| Crystal | Symmetry | Case | Theory | Result | lab value |
|---|---|---|---|---|---|
| TaSrNO2 | #99 | - | PBEsol | CBM effective mass 0.47 mₑ | - |
| Hg2BaF6 | #162 | - | HSE06 | theoretical band-gap energy 4.1 eV | - |
| MgV6O15 | Cm | - | r²SCAN+U | average partial charge on magnesium by Bader partitioning 1.80 e; average partial charge on vanadium by Bader partitioning 2.28 e; average partial charge on oxygen by Bader partitioning -1.03 e | - |
| PaNiCa2O6 | #12 | - | r²SCAN+U | electron occupation of the 3d subshell per nickel atom 8.0; occupied Ni 3d band centre relative to the VBM -3.42 eV; electron occupation of the 6d subshell per protactinium atom 1.7; occupied Pa 6d band centre relative to the VBM -3.38 eV; electron occupation of the 5f subshell per protactinium atom 1.6; occupied Pa 5f band centre relative to the VBM -2.00 eV | - |
| TaUSrO6 | #163 | - | r²SCAN+U | nearest-neighbour Ta–O distance 2.00 angstrom; nearest-neighbour U–O distance 2.15 angstrom; nearest-neighbour Sr–O distance 2.57 angstrom | - |
| PtYP | #194 | - | r2SCAN | unscreened Drude plasma energy 3.47 eV; lowest principal unscreened plasma frequency 3.37 eV; lowest plasmon energy 16.64 eV; solar absorptivity of the opaque material 55 %; T_lum (film thickness 10 nm) 37 %; energy width ΔE of the hyperbolic window 0.00 eV | - |
| Sc4Ag3AcO12 | #204 | - | r2SCAN | energy above the convex hull 20 meV atom⁻¹; cohesive energy 5.56 eV/atom; density 6.29 g/cm3; DFT+SOC formation energy -2.449 eV/atom | - |
| RhCoTeO6 | #163 | - | r²SCAN+U | net magnetic moment μ 0.4 μ_B/atom | - |
| TlScF6 | #148 | - | HSE06+BSE | E_B of the lowest-lying direct exciton 1.936 eV; energy of the lowest optically active exciton 4.416 eV; real part of the complex refractive index at 589 nm with excitonic effects 1.673 | - |
| Cd3PI3 | #6 | Ga dopant on a Cd site (site 2 of 3), 1 in 12 | PBEsol | theoretical maximum bandgap in the neighbourhood of the Fermi energy 0.928 eV; theoretical HOMO-LUMO energy gap ΔE_HL 0.000 eV | - |
| Pb2K2Ge2O7 | #147 | holes | r²SCAN+SOC | Seebeck coefficient at 900 K and a carrier concentration of 1e+18 cm⁻³ 784 uV/K; Seebeck coefficient at 900 K and a carrier concentration of 1e+19 cm⁻³ 586 uV/K; Seebeck coefficient at 900 K and a carrier concentration of 1e+20 cm⁻³ 387 uV/K; Seebeck coefficient at 900 K and a carrier concentration of 1e+21 cm⁻³ 189 uV/K | - |
| C12H10ClN3O4 | #2 | - | r2SCAN | r2SCAN band gap without spin-orbit coupling 2.22 eV | - |
| ErNaS2 | #166 | - | r2SCAN | size of the S NMR quadrupolar coupling C_Q 0.083 MHz; max. NQR freq. (S) 0.041 MHz | - |
| Ni16Mn6As7 | #225 | - | r2SCAN | slope of ln(magnetic moment) vs. ln(volume) 0.31; inverse volume compressibility 171 GPa | - |
| zinc sulphide (ZnS) | #186 | (10-10) surface plane, terminated by Zn7S7 over Zn7S7, from the bulk band edges | r2SCAN | surface ionization potential (IP) 6.6 eV | ZnS (phase not stated): surface ionisation energy 7.5 eV |
| HfMoSi2C4 | P3m1 | +1% biaxial strain in the (0001) plane | HSE06 | average volume per atom 12 Å³/atom | - |